When Nb substituting for Zr in ZrTiCoSi2 (I-4m2) (1 in 5) is calculated with GGA-PBEsol, the density of electronic states g(E) within roughly 0.4 eV on either side of the Fermi level is 0.889 states/eV per atom, the spin polarisation near the Fermi level is 16.15 %, the M_tot per cell is 5.198 μ_B and the highest spin magnetic moment among all atomic sites is 0.637 μ_B.
When trigonal ordered Ge0.5Si2Sn0.5C2 (P3m1) is calculated with GGA-PBE, the density of electronic states g(E) within roughly 0.4 eV on either side of the Fermi level is 0.137 states/eV per atom.
We ran GGA-PBE on Zn substituting for Co in CoAl2 (P-3m1) (12.5% Zn) and found that its density of electronic states g(E) within roughly 0.4 eV on either side of the Fermi level is 0.701 states/eV per atom, its spin polarisation near the Fermi level is -40.41 %, its M_tot per cell is 9.22 μ_B and its highest spin magnetic moment among all atomic sites is 1.495 μ_B.
When a Sb-for-Se substitution (Sb_{Se}) (site 1 of 3) in trigonal MoSSe3Ti (P3m1) (1 out of 12) is calculated with GFN1-xTB (tight binding) (remark: doubtful: it relaxed to a cell whose proportions differ from the given one's by over 8%), the density of electronic states g(E) within roughly 0.4 eV on either side of the Fermi level is 0.554 states/eV per atom.
When cubic ordered Zr0.75Ti0.25N (Pm-3m) is calculated with GGA-PBE, the density of electronic states g(E) within roughly 0.4 eV on either side of the Fermi level is 0.397 states/eV per atom and the energy of mixing ΔE_mix (reference states: TiN and ZrN, both in space group Fm-3m) is 42.41 meV atom⁻¹.
We ran GGA-PBEsol on a neutral H interstitial in YRh2 (Fd-3m) (24-atom cell) and found that its density of electronic states g(E) within roughly 0.4 eV on either side of the Fermi level is 0.679 states/eV per atom.
When trigonal CGe5Si3Ta3 (P3m1) is calculated with LDA, the density of electronic states g(E) within roughly 0.4 eV on either side of the Fermi level is 0.676 states/eV per atom.
We ran RPBE on orthorhombic O8Sn3W (Immm) and found that its density of electronic states g(E) within roughly 0.4 eV on either side of the Fermi level is 0.222 states/eV per atom.
We ran GGA-PBE on a C-for-N substitution (C_{N}) (site 4 of 4) in monoclinic Hf2N3Ti (P2/m) (1 out of 12) and found that its density of electronic states g(E) within roughly 0.4 eV on either side of the Fermi level is 0.341 states/eV per atom.
When Pt is calculated with r²SCAN (remark: doubtful), the density of electronic states g(E) within roughly 0.4 eV on either side of the Fermi level is 1.437 states/eV per atom.
We ran GGA-PBE on spinel LiO4Ti2 ((001) plane strained biaxially by +1.5%) and found that its density of electronic states g(E) within roughly 0.4 eV on either side of the Fermi level is 0.340 states/eV per atom.
When cubic ordered MgAgSb0.75As0.25 (P-43m) is calculated with r²SCAN, the density of electronic states g(E) within roughly 0.4 eV on either side of the Fermi level is 0.107 states/eV per atom.
We ran GGA-PBEsol on tetragonal NbW (P4/nmm) (2:2 superlattice) and found that its density of electronic states g(E) within roughly 0.4 eV on either side of the Fermi level is 0.616 states/eV per atom, its free-carrier plasma energy averaged over all directions is 7.815 eV, its ħω_p,ab is 7.956 eV, its ħω_p,c is 7.524 eV, its (ρλ)_avg over directions is 7.138 10⁻¹⁶ Ω m² and its basal-plane ρλ is 6.795 10⁻¹⁶ Ω m².
We ran LAK on L12 CuPd3 and found that its density of electronic states g(E) within roughly 0.4 eV on either side of the Fermi level is 0.809 states/eV per atom.
When a Li-for-Mg substitution (Li_{Mg}) (10-fold site) in rhombohedral AlMg4Sb (R-3m) (1 out of 16) is calculated with r²SCAN, the density of electronic states g(E) within roughly 0.4 eV on either side of the Fermi level is 0.189 states/eV per atom.
When TaSi3C2Ge2 (P3m1) is calculated with LDA, the density of electronic states g(E) within roughly 0.4 eV on either side of the Fermi level is 0.382 states/eV per atom.
We ran GGA-PBE on orthorhombic Fe3Ni4Pd2Pt3 (Pmm2) and found that its density of electronic states g(E) within roughly 0.4 eV on either side of the Fermi level is 0.972 states/eV per atom, its spin polarisation near the Fermi level is -52.09 % and its highest spin magnetic moment among all atomic sites is 3.154 μ_B.
When an In-for-Si substitution (In_{Si}) (site 3 of 4) in monoclinic ordered Ba0.75Sr0.25Si2 (C2/m) (1 out of 24) is calculated with PBE+D3, the density of electronic states g(E) within roughly 0.4 eV on either side of the Fermi level is 0.349 states/eV per atom.
When tetragonal Ag2In3MgSr2 (I4mm) is calculated with r²SCAN, the density of electronic states g(E) within roughly 0.4 eV on either side of the Fermi level is 0.392 states/eV per atom.
We ran r²SCAN on rhombohedral In (R-3m) and found that its density of electronic states g(E) within roughly 0.4 eV on either side of the Fermi level is 0.382 states/eV per atom.
When a Mn-for-W substitution (Mn_{W}) in tetragonal Al5CuMoW (P4/mmm) (1 out of 4) is calculated with GGA-PBE, the density of electronic states g(E) within roughly 0.4 eV on either side of the Fermi level is 0.225 states/eV per atom, the spin polarisation near the Fermi level is 1.97 %, the M_tot per cell is 1.296 μ_B and the highest spin magnetic moment among all atomic sites is 1.818 μ_B.
When orthorhombic ordered NbW0.5Mo0.5Se4 (Pmm2) is calculated with r²SCAN+D3(BJ), the density of electronic states g(E) within roughly 0.4 eV on either side of the Fermi level is 0.483 states/eV per atom.
When NbWAl10 (P312) (+1% biaxial strain in the (0001) plane) is calculated with LAK (remark: doubtful), the density of electronic states g(E) within roughly 0.4 eV on either side of the Fermi level is 0.260 states/eV per atom.
We ran rev-vdW-DF2 on a neutral Hf vacancy defect (Vac_{Hf}) (next to 2 C and 4 N) in cubic CHf4N3 (Pm-3m) (simulation box of 32 atoms) and found that its density of electronic states g(E) within roughly 0.4 eV on either side of the Fermi level is 0.222 states/eV per atom.